Computed values

Formula, Space group, Functional, Result
In3Ga intermetallic, #221, PET-OMAD-S (machine-learned potential), conventional cell volume 95.21 Å³; number of formula units Z 1; volume per atom 23.80 Å³
half-Heusler NiMnSb, #216, DFT (PBEsol), conventional cell volume 197.2 Å³; number of formula units Z 4